First-principles data

r2SCAN+rVV10 predicts that C$_{22}$H$_{18}$Ag$_{4}$N$_{4}$O$_{8}$ (space group P$\bar{1}$, triclinic) has an electron occupation of the 4d subshell per silver atom of 9.9, a mean energy of the filled silver 4d states measured from the valence band edge of -1.61 eV, an electron occupation of the 2p subshell per carbon atom of 2.5, a mean energy of the filled carbon 2p states measured from the valence band edge of -5.51 eV, an electron occupation of the 2p subshell per oxygen atom of 4.7 and a mean energy of the filled oxygen 2p states measured from the valence band edge of -3.57 eV.
r2SCAN+U gives NiCrO$_{4}$ (space group Cmcm, orthorhombic) (T = 300 K) an a-axis κ$_{ph}$ within one 100 nm crystallite of 9.5 W/(m·K), a lattice thermal conductivity κ$_{L}$ of an individual 100 nm crystallite along the b axis of 6.6 W/(m·K) and a lattice thermal conductivity along the c axis within a single 100 nm grain of 7.6 W/(m·K).
DFT (r2SCAN) predicts that Mg$_{3}$Ag$_{4}$Zn$_{2}$In$_{2}$ (space group P$\bar{3}$m1, trigonal) has an electron occupation of the 4d subshell per silver atom of 9.8, a band center ε_4d − E$_{F}$ of occupied Ag states of -5.71 eV, an electron occupation of the 3d subshell per zinc atom of 10, a band center ε_3d − E$_{F}$ of occupied Zn states of -7.92 eV, an electron occupation of the 5s subshell per indium atom of 1.3 and a band center ε_5s − E$_{F}$ of occupied In states of -5.96 eV.
DFT (r2SCAN) predicts that Cu15Zn4Si (space group P4/mmm) has a L* (CIELAB colour) of 87, a CIELAB a* (+ red, − green) of 3, a b* of 17 and a CIELAB chroma of 18.
r2SCAN+U predicts that FeAuF$_{6}$ (space group R$\bar{3}$, rhombohedral) (remark: without LO-TO splitting) has a highest optical phonon frequency at Γ of 550 1/cm.
DFT (r2SCAN) gives Rh2AuAl (space group P4/mmm) an atomic volume of 14.5 Å³ per atom.
r2SCAN with spin–orbit coupling gives positive charge carriers (holes) in AgMoO$_{3}$F (space group P2$_{1}$/m, monoclinic) a (S²σ/τ)_max at room temperature of 32 ×10¹⁰ W/(m K² s), a (S²σ/τ)_max at T = 600 K of 46 ×10¹⁰ W/(m K² s) and a (S²σ/τ)_max at T = 900 K of 44 ×10¹⁰ W/(m K² s).
DFT (r2SCAN) predicts that Rb$_{2}$PaNpO$_{6}$ (space group P4/mmm, tetragonal) has an electron occupation of the 4p subshell per rubidium atom of 5.9, a mean energy of the filled rubidium 4p states measured from the valence band edge of -10.66 eV, an electron occupation of the 6d subshell per protactinium atom of 1.6, a mean energy of the filled protactinium 6d states measured from the valence band edge of -4.66 eV, an electron occupation of the 5f subshell per protactinium atom of 1.5 and a mean energy of the filled protactinium 5f states measured from the valence band edge of -3.52 eV.
r2SCAN+U+rVV10 predicts that NiCo$_{2}$O$_{6}$ (space group Cmce, orthorhombic) has a valence band DOS mass of 4.4 m0, an effective valence band density of states (300 K) of 2.3e+20 cm^-3 and a splitting between the top valence band and the next same-spin band of 0.02 eV.
DFT (r2SCAN) predicts that VRhPdAu (space group P4mm, tetragonal) (remark: metallic, and in good metals electrons carry most of the heat) has a Pugh's ductility index (B/G) of 3.08, a speed of longitudinal sound waves of 4.56 km/s, a transverse sound velocity of 2.17 km/s, an average elastic wave velocity v$_{m}$ of 2.44 km/s, a Debye temperature T$_{D}$ of 295 K and a κ$_{ph}$,min of 0.82 W/(m·K).
HSE06 with spin–orbit coupling gives positive charge carriers (holes) in ordered MgSn$_{0.5}$Si$_{0.5}$N$_{2}$ (space group I$\bar{4}$2m, tetragonal) a S at carrier concentration 1e+18 cm⁻³ and T = 300 K of 632 μV K⁻¹, a S at carrier concentration 1e+19 cm⁻³ and T = 300 K of 434 μV K⁻¹, a S at carrier concentration 1e+20 cm⁻³ and T = 300 K of 236 μV K⁻¹ and a S at carrier concentration 1e+21 cm⁻³ and T = 300 K of 58 μV K⁻¹.
hybrid DFT (HSE06) predicts that ordered Mg$_{0.5}$Hg$_{0.5}$SnAs$_{2}$ (110) (space group I$\bar{4}$, tetragonal) (MgSnAs$_{2}$ termination above HgSnAs$_{2}$, from the bulk band edges) has a conduction band minimum below the vacuum level of 4.69 eV.